DFT results

Calculations on As$_{2}$GdPd$_{3}$ (space group C2/m) with DFT (r2SCAN) yield a bulk modulus K of 131 GPa.
With r2SCAN+rVV10, we obtain for amorphous Zr39La22Si20Y19 oxide (remark: a learned potential made the glass) an amorphous limit of thermal conductivity (Cahill–Pohl) at 300 K of 0.95 W/mK, a Cahill minimum lattice thermal conductivity κ$_{min}$ at high temperature of 1.1 W/mK, a P-wave velocity V$_{P}$ of 5.35 km s⁻¹ and a transverse sound speed c$_{T}$ of 2.81 km s⁻¹.
Calculations on Ac$_{4}$SSe$_{3}$Te$_{2}$ (space group Cm) (+0.5% uniaxial strain parallel to [010]) with DFT (r2SCAN) yield a volume per atom of 35.6 Å^3/atom.
With DFT (r2SCAN), we obtain for BaMg$_{2}$RhZn (space group P4/mmm) a 400–700 nm absorption cross section per volume of a sphere in water in the small-particle limit of 18 μm²/μm³ and a 700–1350 nm absorption cross section per volume of a sphere in water in the small-particle limit of 13 μm²/μm³.
With r2SCAN+rVV10, we obtain for N$_{2}$O$_{7}$Ti (space group C2) a mass per unit volume of 2.60 g/cm^3 and an energy of cohesion of 4.58 eV per atom.
With r2SCAN+rVV10, we obtain for the hexagonal WSe$_{2}$(0001)/tetragonal PbTiO$_{3}$(100) interface a separation work of 0.49 J m-2, a shortest interatomic distance across the interface of 2.97 angstrom and an interfacial dipole energy of -0.20 eV.
With r2SCAN + spin-orbit coupling, we obtain for Li$_{2}$MnO$_{4}$Sn (space group I-4m2) a MAE density of 0.12 MJ/m³ and a magnetic anisotropy energy (MAE) of 0.063 meV per magnetic atom.
With DFT (r2SCAN), we obtain for Ca$_{3}$Ga$_{8}$Pd$_{3}$ (space group C2/m) a resistivity–mean free path product along the worst axis of 43.5 ×10⁻¹⁶ Ω m².
With DFT (r2SCAN), we obtain for BaF$_{10}$Zr$_{2}$(021) surface (space group C2/c) (remark: perhaps lowered by a distortion) a surface energy per unit area of 0.41 J m-2.
Calculations on Au$_{2}$Bi$_{2}$In$_{2}$Pt (space group C2/m) with r2SCAN+rVV10 yield an elastic stiffness C11 of 128 GPa, an elastic stiffness C12 of 75.3 GPa, an elastic stiffness C13 of 52.6 GPa, an elastic stiffness C22 of 116 GPa, an elastic stiffness C23 of 68.6 GPa and an elastic stiffness C33 of 164 GPa.
With hybrid DFT (HSE06), we obtain for Be$_{2}$MgP$_{2}$ (space group P-3m1) a computed minimum direct band gap of 3.51 eV.
With DFT (r2SCAN), we obtain for Ca$_{2}$H$_{2}$(CN$_{2}$) (space group P-3m1) an energy above hull (E$_{hull}$) of 18 meV atom⁻¹, an energy of cohesion of 4.57 eV per atom and a mass per unit volume of 2.08 g/cm^3.
Calculations on ReBrCl6 (space group C2/c) with r2SCAN+rVV10 yield a volume per atom of 26.5 Å^3/atom.
With DFT (r2SCAN), we obtain for Ca$_{2}$FN (space group R-3m) a shear modulus of elasticity of 48.5 GPa, a Young's modulus of 120 GPa, a Poisson ratio of 0.23, a mass per unit volume of 3.07 g/cm^3, an incompressibility K of 73.5 GPa and a universal anisotropy index A^U of 0.45.
Calculations on F$_{3}$K$_{2}$O$_{4}$SSb (space group P2$_{1}$2$_{1}$2$_{1}$) with DFT (r2SCAN) yield an average Bader volume of K of 19.9 Å3, an average Bader volume of Sb of 19.3 Å3, an average Bader volume of S of 3.6 Å3, an average Bader volume of O of 17.2 Å3 and an average Bader volume of F of 16.0 Å3.
Calculations on a Cr(110) coating on anatase-structured TiO$_{2}$(101) with r2SCAN+rVV10 yield an interfacial spacing d of 1.51 angstrom.
With r2SCAN+rVV10, we obtain for KLiO (space group I4/mmm) a magnetic moment per atom of 0.00 Bohr magnetons per atom.
With DFT (r2SCAN), we obtain for CrO$_{6}$Rh$_{2}$ (space group P-31m) an imaginary dielectric function ε$_{2}$ (interband only) at 3 eV of 7.7 and an imaginary dielectric function ε$_{2}$ (interband only) at 5 eV of 7.1.
Calculations on BrCl$_{3}$In$_{3}$(11-23) surface (space group R3c) with r2SCAN+rVV10 (remark: perhaps lowered by a distortion) yield a surface energy per unit area of 0.17 J m-2.
Calculations on Sn on Hf's site next to a vacancy of Hf in monoclinic HfO2 (space group P21/c) with PBE0 (remark: the host may rearrange around Sn_Hf–v_Hf(-2); Sn_Hf–v_Hf(-4) may not be converged; Sn_Hf–v_Hf can rearrange into a lower defect) yield a charge-state transition level (2-/4-) referenced to the VBM of 2.55 eV.
With DFT (r2SCAN), we obtain for Pt$_{2}$SnSr$_{2}$ (space group Immm) a real part of the dielectric constant at a wavelength of 633 nm of -1.7 and an Im(ε) at 633 nm of 11.
Calculations on Au$_{4}$Zn$_{3}$ (space group R-3) with DFT (r2SCAN) yield a number of 5d electrons per gold atom in filled states of 9.8, an E$_{F}$-referenced center of mass of the occupied Au 5d partial DOS of -4.96 eV, a number of 3d electrons per zinc atom in filled states of 10 and an E$_{F}$-referenced center of mass of the occupied Zn 3d partial DOS of -7.85 eV.
Calculations on BaZnSbTe4 (space group P21/c) with DFT (r2SCAN) yield a mass per unit volume of 5.20 g/cm^3, an E$_{compound}$ − E$_{competing}$ phases of 57 meV atom⁻¹ and an energy of cohesion of 2.93 eV per atom.
Calculations on the hexagonal MgB$_{2}$(10-11)/cubic RbCaF$_{3}$(100) interface with r2SCAN+rVV10 yield a shortest interatomic distance across the interface of 2.06 angstrom and an interfacial dipole energy of 1.79 eV.